DFT results

Formula	Symmetry	System	Functional	Remark	Result
triclinic C4H20MnN4O18V6(01-1) surface	P-1, No. 2	top layer H (out of O2H2), then a half layer of H, COH (out of C2OH2), a half layer of H, 2 N, CH (out of C2OH2), a half layer of H, VO2, H, O2H (out of O2H2) and O	r²SCAN+U+rVV10	-	change in distance of the outermost H atoms from the slab midplane on relaxation -0.01 Å
monoclinic Cu2MgSiSeS3	Cm, No. 8	-	r²SCAN	-	energy separation ΔE to the next valence band 0.01 eV
trigonal MgRh3In2	P-3m1, No. 164	Pb replacing In, site fraction 1/12	PBEsol	-	energy of substitution 0.8 eV
C2/c Bi2Se3O10(100)/P-4m2 Si3Ge(110) [diamond structure (100)] stack	-	-	r²SCAN+rVV10	-	work of interfacial separation 1.84 J m-2; minimum interfacial distance 1.57 Å; interfacial dipole shift 2.68 eV
rhombohedral Li8Zn2Ge3	R-3c, No. 167	-	r²SCAN	-	C11 121 GPa; C12 17.9 GPa; C13 4.2 GPa; C33 84.5 GPa; C44 26.4 GPa; C14 1.5 GPa
Xe	P63/mmc	at 3 GPa	HSE06+D3	without LO-TO splitting	highest phonon wavenumber at q = 0 (without LO–TO splitting) 80 cm^-1
orthorhombic HfIrAl2	Cmcm, No. 63	-	r²SCAN	-	ΔEf -0.8 eV per atom
orthorhombic InGaB2N4	Amm2, No. 38	-	LDA	-	calculated energy gap 1.9 eV
monoclinic BaCa2MgCl8	P2/m, No. 10	-	r²SCAN+SOC	-	r2SCAN+SOC band gap 5.59 eV
orthorhombic Eu2SnS4	Pbam, No. 55	-	r²SCAN+rVV10	-	bare Drude plasma energy 1.19 eV; minimum unscreened plasma energy over polarizations 0.95 eV; energy of the lowest plasmon mode 1.09 eV; transparency window width above the plasmon energy 0.00 eV; solar absorptivity of the opaque material 76 %; luminous transmittance T_lum for a 10 nm thin film 72 %
trigonal Cs3Ag2MnCl8	P-3m1, No. 164	-	r²SCAN+U+rVV10	-	principal EFG component Vzz at the Ag site -11.2 ×10²¹ V/m²; quadrupole asymmetry parameter for silver 0.00; principal EFG component Vzz at the Mn site -0.61 ×10²¹ V/m²; quadrupole asymmetry parameter for manganese 0.00; Mn quadrupolar coupling magnitude 4.89 MHz; highest-frequency Mn NQR line 1.47 MHz
V5WMo4	P4/mmm	-	r²SCAN	-	R(450 nm) 56 %; R(550 nm) 59 %; R(633 nm) 59 %; R(650 nm) 59 %
monoclinic Zr2GaSb	P21/m, No. 11	-	r²SCAN	-	occupation n_5s per Sb atom 1.4; barycentre of the filled part of the Sb 5s band referenced to the Fermi energy -10.77 eV; occupation n_5p per Sb atom 3.4; barycentre of the filled part of the Sb 5p band referenced to the Fermi energy -4.17 eV
monoclinic Sn4SeS3	Pm, No. 6	at a temperature of 300 K	r²SCAN+rVV10	-	κ-weighted median phonon group velocity for transport along the least conductive direction 1.3 km s⁻¹; median relaxation time of heat-carrying phonons along the lowest-κ direction 19 ps
monoclinic CsAgBe2Cl6	C2/c, No. 15	-	r²SCAN+rVV10	-	occupation n_5p per Cs atom 6.0; centroid of the occupied Cs 5p PDOS (E_VBM = 0) -6.68 eV; occupation n_4d per Ag atom 9.9; centroid of the occupied Ag 4d PDOS (E_VBM = 0) -1.47 eV; occupation n_3p per Cl atom 5.5; centroid of the occupied Cl 3p PDOS (E_VBM = 0) -2.30 eV
rhombohedral Mg2MnHfO6	R3, No. 146	at a temperature of 600 K	r²SCAN+U	-	lattice thermal conductivity κL 4.4 W/m·K; lattice contribution to thermal conductivity in the isotopically pure limit 4.5 W/m·K; lattice thermal conductivity at a grain size of 100 nm 3.2 W/m·K; phonon thermal diffusivity Dph 1.2 mm²/s; constant-volume volumetric heat capacity ρc_v 3.66 MJ/(m³ K); heat-capacity-weighted phonon–phonon linewidth in per cent of frequency 3.0